We ran r²SCAN on MgRhPdSn (No. 216) and found that its Sn 5p orbital occupancy per atom is 3.0 and its Sn 5p-band center vs. E$_F$ (occupied states) is -4.09 eV.

When gamma-SeO$_2$ is calculated with B3LYP, the calculated band gap is 5.47 eV.

We ran r²SCAN on AlTaO4 (Cmmm) and found that its wavenumber of the lowest-lying optical phonon at the Brillouin zone centre (negative if imaginary) is 102.4 cm^-1.

When electrons in Hf7ZrO16 (P-1) is calculated with HSE06, the maximum power factor per unit relaxation time (PF/τ) at room temperature is 6.7 ×10¹⁰ W/(m K² s), the maximum power factor per unit relaxation time (PF/τ) at 600 K is 13 ×10¹⁰ W/(m K² s) and the maximum power factor per unit relaxation time (PF/τ) at 900 K is 16 ×10¹⁰ W/(m K² s).

We ran r²SCAN on SrPbSe$_2$ (No. 123) and found that its volume is 30.2 Å³ per atom.

When Ni2AlZr2N5 (P-1) is calculated with r²SCAN, the formation energy is -1.01 eV/atom.

When V$_5$Pd$_4$Pt (No. 123) is calculated with r²SCAN, the magnetic moment per atom is 0.00 Bohr magnetons per atom.

When Ti$_2$CoGa$_2$ (No. 141) is calculated with r²SCAN, the real part of the relative permittivity at 633 nm is 5.1 and the imaginary permittivity ε″ at 633 nm is 26.

When V$_4$W$_3$Ru$_2$ (No. 164) is calculated with r²SCAN, the density of states at the Fermi level is 0.59 per eV per atom.

We ran r²SCAN on Sc$_3$CoRu$_2$ (No. 65) and found that its formation energy is -0.48 eV/atom.

We ran r²SCAN on Pd$_6$AgZn (No. 123) and found that its EFG tensor eigenvalue V$_{zz}$ for Ag is 0.34 ×10²¹ V/m², its (V$_{xx}$ − V$_{yy}$)/V$_{zz}$ at the Ag site is 0.00, its EFG tensor eigenvalue V$_{zz}$ for Zn is -0.47 ×10²¹ V/m², its (V$_{xx}$ − V$_{yy}$)/V$_{zz}$ at the Zn site is 0.00, its magnitude of the Zn quadrupole coupling constant is 1.38 MHz and its maximum zinc nuclear quadrupole resonance (NQR) frequency is 0.413 MHz.

When SrLaAuTe$_3$ (No. 11) is calculated with r2SCAN+rVV10, the Au–Te nearest-neighbor distance is 2.81 Å, the La–Te nearest-neighbor distance is 3.13 Å and the Sr–Te nearest-neighbor distance is 3.33 Å.